With r2SCAN+rVV10, we obtain for the (0001) facet of CdI2-type SiS2 in P-3m1, no. 164 (S termination above Si) a surface energy of 0.15 J/m2.
Calculations on the (100) facet of TiSnS3 in Pnma, no. 62 (Sn termination above S, S, Ti and S) with r2SCAN+rVV10 yield a surface energy of 0.38 J/m2.
Calculations on the (111) facet of LiSn2Te3 in P4/mmm, no. 123 with r2SCAN+rVV10 (remark: perhaps lowered by a distortion) yield a surface energy of 0.34 J/m2.
With DFT-r2SCAN, we obtain for the (121) facet of AgGaSiS4 in I-4, no. 82 (remark: may be polar) a surface energy of 0.54 J/m2.
Calculations on the (311) facet of Cs2MgGe4 in F-43m, no. 216 with DFT-r2SCAN (remark: perhaps lowered by a distortion) yield a surface energy of 0.47 J/m2.
Calculations on the (120) facet of Ba(OH)2·H2O in Pmc21, no. 26 (H termination above H and Ba) with r2SCAN+rVV10 yield a surface energy of 0.55 J/m2.
Calculations on the (010) facet of Cu2HfI6 in P21/c, no. 14 with r2SCAN+rVV10 yield a surface energy of 0.23 J/m2.
Calculations on the (001) facet of RaGeS3 in P21/c, no. 14 with r2SCAN+rVV10 (remark: perhaps lowered by a distortion) yield a surface energy of 0.50 J/m2.
With DFT-r2SCAN, we obtain for the (01-18) surface of MgZnTeSe in R3m a surface energy of 0.40 J/m2.
With DFT-r2SCAN, we obtain for the (110) facet of PtGe3O8 in C2/c, no. 15 a surface energy of 1.23 J/m2.
Calculations on the (021) facet of B6AsP5 in C222, no. 21 with DFT-r2SCAN yield a surface energy of 2.19 J/m2.
With DFT-r2SCAN, we obtain for the (104) facet of MnFe3Si8 in P4/mmm, no. 123 (4 Si termination above MnFe3) a surface energy of 1.64 J/m2.